Computed values

According to r2SCAN, Ti₄CoIr (P4/mmm) has a modulus of the Co atomic spin moment with SO coupling of 1.24 μ_B.
At the r2SCAN level, Hf₃Co₈In (P3m1) shows a modulus of the Hf atomic spin moment with SO coupling of 0.29 μ_B and a total spin magnetization with SOC of 10.42 μB per formula unit.
At the r2SCAN level, Na₃Cr₃TaS₈ (C2/m) shows a modulus of the Ta atomic spin moment with SO coupling of 0.34 μ_B and a total spin magnetization with SOC of 0.98 μB per formula unit.
At the r2SCAN+U+rVV10 level, Tl₂FeSnCl₆ (P1̄) shows a modulus of the Fe atomic spin moment with SO coupling of 3.57 μ_B.
According to r2SCAN, Ta2FePt (P4/mmm) has a modulus of the Fe atomic spin moment with SO coupling of 1.62 μ_B.
According to r2SCAN+rVV10, FrAmS₂ (R3̄m) has a modulus of the Am atomic spin moment with SO coupling of 5.67 μ_B and a total spin magnetization with SOC of 5.84 μB per formula unit.
According to r2SCAN, Na₂MgNpS₄ (P2/m) has a modulus of the Np atomic spin moment with SO coupling of 2.76 μ_B.
According to r2SCAN, EuTa₆O₁₆ (Amm2) has a modulus of the Eu atomic spin moment with SO coupling of 6.60 μ_B and a total spin magnetization with SOC of 6.88 μB per formula unit.
According to r2SCAN+rVV10, CsNp₂Se₆ (C2/m) has a modulus of the Np atomic spin moment with SO coupling of 3.27 μ_B and a total spin magnetization with SOC of 6.75 μB per formula unit.
At the r2SCAN level, La₂CoNi₃Sb₄ (P4̄m2) shows a modulus of the Co atomic spin moment with SO coupling of 1.60 μ_B.
At the r2SCAN level, Hf₄CoNi (I422) shows a modulus of the Co atomic spin moment with SO coupling of 0.83 μ_B and a total spin magnetization with SOC of 1.08 μB per formula unit.
According to r2SCAN, Hf₃Zr₃MnSn₂ (P6̄2m) has a modulus of the Mn atomic spin moment with SO coupling of 2.77 μ_B and a total spin magnetization with SOC of 2.80 μB per formula unit.
At the r2SCAN level, Eu₆TeO₁₂ (R3̄) shows a modulus of the Eu atomic spin moment with SO coupling of 5.91 μ_B and a total spin magnetization with SOC of 35.86 μB per formula unit.
According to r2SCAN+rVV10, K₃NpZr₂Te₆ (P1̄) has a modulus of the Np atomic spin moment with SO coupling of 3.70 μ_B, a modulus of the Zr atomic spin moment with SO coupling of 0.54 μ_B and a total spin magnetization with SOC of 5.77 μB per formula unit.
At the r2SCAN+U+rVV10 level, LiBiMnCl₆ (P3̄1c) shows a modulus of the Mn atomic spin moment with SO coupling of 4.49 μ_B.
According to r2SCAN+rVV10, CsGd₂CuTeS₃ (Cmcm) has a modulus of the Gd atomic spin moment with SO coupling of 6.93 μ_B.
At the r2SCAN+U level, KScPuCl₆ (P3̄1c) shows a modulus of the Sc atomic spin moment with SO coupling of 0.20 μ_B, a modulus of the Pu atomic spin moment with SO coupling of 5.14 μ_B and a total spin magnetization with SOC of 5.86 μB per formula unit.
At the r2SCAN level, TiFePt₂ (P4/mmm) shows a modulus of the Ti atomic spin moment with SO coupling of 0.77 μ_B, a modulus of the Fe atomic spin moment with SO coupling of 2.85 μ_B and a total spin magnetization with SOC of 1.98 μB per formula unit.
According to r2SCAN, La2MnIr4P3 (P-4m2) has a modulus of the Mn atomic spin moment with SO coupling of 3.32 μ_B.
At the r2SCAN+U level, MnAt2O6 (P21) shows a modulus of the Mn atomic spin moment with SO coupling of 4.14 μ_B.
At the r2SCAN+rVV10 level, PuCl₅F (Imm2) shows a modulus of the Pu atomic spin moment with SO coupling of 3.24 μ_B and a total spin magnetization with SOC of 3.38 μB per formula unit.
At the r2SCAN+rVV10 level, Rb₂PaU₂S₆ (C2/m) shows a modulus of the Pa atomic spin moment with SO coupling of 0.92 μ_B, a modulus of the U atomic spin moment with SO coupling of 2.34 μ_B and a total spin magnetization with SOC of 6.71 μB per formula unit.
According to r2SCAN+U, Na2AcPuO6 (P21/c) has a modulus of the Pu atomic spin moment with SO coupling of 1.15 μ_B.
According to r2SCAN, Hf₃Co₈Ni (R3m) has a modulus of the Hf atomic spin moment with SO coupling of 0.28 μ_B, a modulus of the Ni atomic spin moment with SO coupling of 0.49 μ_B and a total spin magnetization with SOC of 10.45 μB per formula unit.